Calculated properties

According to r2SCAN, rhombohedral Sr2Pt3O8 [R-3m] has a bulk over shear modulus of 3.08, a longitudinal sound speed of 4.78 km/s, a transverse sound speed of 2.28 km/s, a mean sound speed of 2.56 km/s, a Debye temperature of 314 K and a minimum lattice thermal conductivity of 0.88 W/(m K).

According to r2SCAN+U+rVV10, MnInF3 [P-1] has a bulk over shear modulus of 3.26, a longitudinal sound speed of 3.33 km/s, a transverse sound speed of 1.55 km/s, a mean sound speed of 1.75 km/s, a Debye temperature of 207 K and a minimum lattice thermal conductivity of 0.56 W/(m K).

According to r2SCAN, tetragonal CmSi2 [I4_1/amd] has a bulk over shear modulus of 2.27, a longitudinal sound speed of 4.01 km/s, a transverse sound speed of 2.11 km/s, a mean sound speed of 2.36 km/s, a Debye temperature of 262 K and a minimum lattice thermal conductivity of 0.63 W/(m K).

At the r2SCAN+U level, rhombohedral CaCu3Mn3RuO12 [R-3] shows a bulk over shear modulus of 1.94, a longitudinal sound speed of 7.60 km/s, a transverse sound speed of 4.21 km/s, a mean sound speed of 4.69 km/s, a Debye temperature of 654 K and a minimum lattice thermal conductivity of 2.0 W/(m K).

According to r2SCAN, rhombohedral CoIr4 [R-3m] (remark: metallic, and in good metals electrons carry most of the heat) has a bulk over shear modulus of 1.65, a longitudinal sound speed of 5.50 km/s, a transverse sound speed of 3.18 km/s, a mean sound speed of 3.53 km/s, a Debye temperature of 440 K and a minimum lattice thermal conductivity of 1.2 W/(m K).

At the r2SCAN level, monoclinic Rh6Pt [C2/m] (remark: metallic, and in good metals electrons carry most of the heat) shows a bulk over shear modulus of 1.84, a longitudinal sound speed of 5.93 km/s, a transverse sound speed of 3.33 km/s, a mean sound speed of 3.70 km/s, a Debye temperature of 458 K and a minimum lattice thermal conductivity of 1.2 W/(m K).

According to r2SCAN, orthorhombic Li2(OH)Cl [Pnma] has a bulk over shear modulus of 2.36, a longitudinal sound speed of 4.97 km/s, a transverse sound speed of 2.59 km/s, a mean sound speed of 2.89 km/s, a Debye temperature of 352 K and a minimum lattice thermal conductivity of 0.94 W/(m K).

According to r2SCAN, tetragonal Ti2CrB2 [P4/mbm] (remark: metallic, and in good metals electrons carry most of the heat) has a bulk over shear modulus of 1.16, a longitudinal sound speed of 9.27 km/s, a transverse sound speed of 5.87 km/s, a mean sound speed of 6.46 km/s, a Debye temperature of 871 K and a minimum lattice thermal conductivity of 2.4 W/(m K).

According to r2SCAN+rVV10, tetragonal ordered Cs2Se0.5S0.5 [P4/mmm] has a bulk over shear modulus of 2.81, a longitudinal sound speed of 2.44 km/s, a transverse sound speed of 1.20 km/s, a mean sound speed of 1.35 km/s, a Debye temperature of 112 K and a minimum lattice thermal conductivity of 0.21 W/(m K).

According to r2SCAN, tetragonal AgZnIn4 [P4/mmm] (remark: metallic, and in good metals electrons carry most of the heat) has a bulk over shear modulus of 2.91, a longitudinal sound speed of 3.23 km/s, a transverse sound speed of 1.57 km/s, a mean sound speed of 1.76 km/s, a Debye temperature of 183 K and a minimum lattice thermal conductivity of 0.43 W/(m K).

According to r2SCAN+rVV10, hexagonal SrAuBi [P6_3/mmc] (remark: metallic, and in good metals electrons carry most of the heat) has a bulk over shear modulus of 1.99, a longitudinal sound speed of 2.99 km/s, a transverse sound speed of 1.64 km/s, a mean sound speed of 1.83 km/s, a Debye temperature of 177 K and a minimum lattice thermal conductivity of 0.37 W/(m K).

At the r2SCAN level, Pd6Sn2Si [P-62m] (remark: metallic, and in good metals electrons carry most of the heat) shows a bulk over shear modulus of 3.16, a longitudinal sound speed of 4.63 km/s, a transverse sound speed of 2.19 km/s, a mean sound speed of 2.46 km/s, a Debye temperature of 290 K and a minimum lattice thermal conductivity of 0.79 W/(m K).

According to r2SCAN, hexagonal AuTaS2 [P-6m2] (remark: metallic, and in good metals electrons carry most of the heat) has a bulk over shear modulus of 2.37, a longitudinal sound speed of 4.39 km/s, a transverse sound speed of 2.28 km/s, a mean sound speed of 2.55 km/s, a Debye temperature of 287 K and a minimum lattice thermal conductivity of 0.71 W/(m K).

At the r2SCAN level, tetragonal Fe5Al3B2 [P4/mbm] (remark: metallic, and in good metals electrons carry most of the heat) shows a bulk over shear modulus of 2.72, a longitudinal sound speed of 6.22 km/s, a transverse sound speed of 3.09 km/s, a mean sound speed of 3.47 km/s, a Debye temperature of 468 K and a minimum lattice thermal conductivity of 1.4 W/(m K).

According to r2SCAN+rVV10, C8H12N12 [P21/c] has a bulk over shear modulus of 2.46, a longitudinal sound speed of 3.87 km/s, a transverse sound speed of 1.98 km/s, a mean sound speed of 2.22 km/s, a Debye temperature of 313 K and a minimum lattice thermal conductivity of 0.97 W/(m K).

At the r2SCAN level, Ca3RhZn [Pmmn] (remark: metallic, and in good metals electrons carry most of the heat) shows a bulk over shear modulus of 2.53, a longitudinal sound speed of 3.69 km/s, a transverse sound speed of 1.88 km/s, a mean sound speed of 2.10 km/s, a Debye temperature of 210 K and a minimum lattice thermal conductivity of 0.47 W/(m K).

According to r2SCAN, YPt4In4 [P63/mmc] (remark: metallic, and in good metals electrons carry most of the heat) has a bulk over shear modulus of 2.86, a longitudinal sound speed of 3.99 km/s, a transverse sound speed of 1.95 km/s, a mean sound speed of 2.19 km/s, a Debye temperature of 240 K and a minimum lattice thermal conductivity of 0.59 W/(m K).

At the r2SCAN+rVV10 level, MgAuBi [F-43m] (remark: metallic, and in good metals electrons carry most of the heat) shows a bulk over shear modulus of 3.22, a longitudinal sound speed of 3.24 km/s, a transverse sound speed of 1.52 km/s, a mean sound speed of 1.71 km/s, a Debye temperature of 176 K and a minimum lattice thermal conductivity of 0.42 W/(m K).

At the r2SCAN level, tetragonal Zr2Rh4Ir2B [I4/mmm] (remark: metallic, and in good metals electrons carry most of the heat) shows a bulk over shear modulus of 2.06, a longitudinal sound speed of 5.76 km/s, a transverse sound speed of 3.13 km/s, a mean sound speed of 3.49 km/s, a Debye temperature of 427 K and a minimum lattice thermal conductivity of 1.1 W/(m K).

At the r2SCAN level, weberite-type Dy3TaO7 [C222_1] shows a bulk over shear modulus of 1.73, a longitudinal sound speed of 5.56 km/s, a transverse sound speed of 3.18 km/s, a mean sound speed of 3.53 km/s, a Debye temperature of 444 K and a minimum lattice thermal conductivity of 1.2 W/(m K).

According to r2SCAN, monoclinic Sc2Ti2C3 [C2/m] (remark: metallic, and in good metals electrons carry most of the heat) has a bulk over shear modulus of 1.35, a longitudinal sound speed of 8.62 km/s, a transverse sound speed of 5.26 km/s, a mean sound speed of 5.81 km/s, a Debye temperature of 736 K and a minimum lattice thermal conductivity of 1.9 W/(m K).

At the r2SCAN level, Sr2IrPt3Ge4 [P-4m2] (remark: metallic, and in good metals electrons carry most of the heat) shows a bulk over shear modulus of 2.59, a longitudinal sound speed of 4.07 km/s, a transverse sound speed of 2.05 km/s, a mean sound speed of 2.30 km/s, a Debye temperature of 256 K and a minimum lattice thermal conductivity of 0.63 W/(m K).

According to r2SCAN, tetragonal ZrTi2PdN [P4/mmm] (remark: metallic, and in good metals electrons carry most of the heat) has a bulk over shear modulus of 2.00, a longitudinal sound speed of 6.70 km/s, a transverse sound speed of 3.67 km/s, a mean sound speed of 4.09 km/s, a Debye temperature of 495 K and a minimum lattice thermal conductivity of 1.3 W/(m K).

At the r2SCAN level, tetragonal ordered Cu3Ga0.75Al0.25 [P4/mmm] (remark: metallic, and in good metals electrons carry most of the heat) shows a bulk over shear modulus of 3.18, a longitudinal sound speed of 4.99 km/s, a transverse sound speed of 2.35 km/s, a mean sound speed of 2.64 km/s, a Debye temperature of 342 K and a minimum lattice thermal conductivity of 1.0 W/(m K).